When BN (P63/mmc) is measured, the static permittivity is 4.15 (hexagonal, ceramic, 298 K, hot-pressed, field parallel to pressing direction, 100 Hz to 100 MHz). hexagonal BN was studied in r2SCAN and r2SCAN+rVV10, where its static dielectric constant equals 5.2.

Within DFT-HSE06, Na2AgP (space group Cmcm) is found to have a calculated least direct gap of 1.32 eV and a calculated band gap with spin-orbit coupling of 1.26 eV.

Within DFT-r2SCAN, hexagonal Gd(OH)3 is found to have a quadrupole coupling size (O) of 7.89 MHz, a highest NQR line (O) of 2.37 MHz, a field gradient Vzz (H) of 4.53 ×10²¹ V/m², a field gradient's asymmetry (H) of 0.01, a quadrupole coupling size (H) of 0.313 MHz and a highest NQR line (H) of 0.236 MHz.

Within r2SCAN shifted to the HSE06 gap, CsH3F4 (space group R-3c) is found to have a refractive index at long wavelengths of 1.36, an electronic permittivity of 1.85, a refractive index at 589 nm of 1.36, a birefringence at long wavelengths of 0.028, a birefringence at 589 nm of 0.029 and a Abbe number of 110.

CuGa5S8 (space group P-42m) was studied in DFT-r2SCAN, where its mean on site force constant (Cu) equals 66 N/m, its mean on site force constant (Ga) equals 179 N/m and its mean on site force constant (S) equals 156 N/m.

Within DFT-HSE06, interstitial H in amorphous Al2SiO5 (remark: this method missed its lab check; a learned potential made the glass; HSE06 spreads holes too much in silica; only 3 of 6 sites gave a value) is found to have a standard deviation over sites of the vertical level above valence band (charge 0 to +1) of 1.71 eV.

Within r2SCAN+rVV10, a film of Bi(0001) on V-terminated V2AlC(0001) is found to have a work of separation of 1.73 J/m², a contact angle of 0 degrees and a spacing of 2.46 Å.

BaMg2O3 (space group Immm) was studied in r2SCAN + spin-orbit coupling, where its valence spin splitting equals 0.00 meV, its valence spin splitting coefficient α equals 0.00 eV Å, its conduction spin splitting equals 0.00 meV and its conduction spin splitting coefficient α equals 0.00 eV Å.

shirokshinite (K0.5Na0.5MgSi2O5F) was studied in AMSET without the carriers' screening of phonons (r2SCAN's bands fitted to HSE06's, with spin-orbit coupling), where its share of polar phonons in the pure crystal's scattering of electrons at 600 K equals 98 %, its ratio of the best axis's peak power factor with electrons at 600 K by AMSET to the worst axis's at that doping equals 1.5, its peak power factor with electrons at 600 K by AMSET along the best axis equals 1.2 μW/(cm K²), its conductivity with 10¹⁹ electrons per cm³ at 600 K by AMSET equals 8 S/cm and its mobility with 10¹⁹ electrons per cm³ at 600 K by AMSET equals 5 cm²/(V s).

Within SG4, CaSnTeO6 (space group P312) is found to have a volume of 13.5 Å³/atom.

MoNiP8 (space group P-31c) was studied in r2SCAN + spin-orbit coupling (remark: The undoped crystal's own electrons and holes change the coefficient by 10 μV/K or more up to 10²¹ per cm³ at 300 K, up to 10²¹ at 600 K and up to 10²¹ at 900 K, and the second set's often at heavier doping and lower temperature too. Those values hang on the overlap, and on giving electrons and holes the same relaxation time. r2SCAN can close a real gap. HSE06 gives these bands no gap), where its undoped Seebeck coefficient (a, 300 K) equals 36 μV/K, its undoped Seebeck coefficient (a, 600 K) equals 44 μV/K, its undoped Seebeck coefficient (a, 900 K) equals 51 μV/K, its undoped Seebeck coefficient (c, 300 K) equals -14 μV/K, its undoped Seebeck coefficient (c, 600 K) equals -27 μV/K and its undoped Seebeck coefficient (c, 900 K) equals -28 μV/K.

SrPtSb2 (space group Cmcm) was studied in r2SCAN+rVV10, where its plasma frequency equals 4.29 eV, its rms Fermi velocity equals 7.97 ×10⁵ m/s, its resistivity times mean free path equals 22.6 ×10⁻¹⁶ Ω m², its lowest plasma frequency equals 2.54 eV, its highest plasma frequency equals 5.49 eV and its resistivity times mean free path along best axis equals 15.2 ×10⁻¹⁶ Ω m².

Within r2SCAN+rVV10, P42/mnm TaO2(100) on I41md NbAs(001) is found to have a shortest distance across of 2.09 Å.

A (100)-oriented surface of Mn2Co3Ga (space group Cmmm) was studied in DFT-r2SCAN, where its work function equals 4.46 eV.

PuSbTe (space group P4/nmm) was studied in r2SCAN+rVV10, where its magnetic moment equals 0.00 μB/atom.

Within MACE-MPA-0 (machine-learned potential), ilmenite CdSnO3 is found to have a volume of 13.5 Å³/atom.

ordered BiGa0.5Al0.5O3 (space group P21/c) was studied in DFT-r2SCAN, where its bulk over shear modulus equals 2.11, its longitudinal sound speed equals 5.83 km/s, its transverse sound speed equals 3.14 km/s, its mean sound speed equals 3.51 km/s, its Debye temperature equals 466 K and its minimum lattice thermal conductivity equals 1.3 W/(m K).

Ba2PtAs2 (space group C2/m) was studied in r2SCAN+rVV10, where its elastic constant (C46) equals 2.2 GPa.

Within DFT-r2SCAN, ZrSn2O6 (space group P42/mnm) is found to have a shear modulus of 97 GPa and a Young's modulus of 252 GPa.

Within DFT-r2SCAN, MoNi9In2 (space group P4/mmm) is found to have a quadrupole coupling size (In) of 17.8 MHz and a highest NQR line (In) of 2.97 MHz.

Within PET-MAD-S 1.6 (machine-learned potential), LiBiH6 (space group P312) is found to have a lowest optical phonon at the zone centre (negative if imaginary) of 198.2 cm⁻¹.

A (10-11)-oriented surface of LaVGe3 (space group P63/mmc) (outermost layer Ge, subsurface La) was studied in DFT-r2SCAN, where its work function equals 3.52 eV.

C3H12NNaO8P2 (space group P-1) was studied in r2SCAN+rVV10, where its energy above hull equals 109 meV/atom, its cohesive energy equals 4.32 eV/atom and its density equals 1.93 g/cm³.

W2MoTe4S2 (space group P3m1) was studied in r2SCAN+rVV10, where its interband onset equals 1.28 eV, its sunlight absorbed by an opaque piece equals 60 %, its daylight through a 10 nm film equals 32 %, its width of hyperbolic range equals 0.00 eV and its mean interband ε2 from 800 to 2500 nm equals 1.1.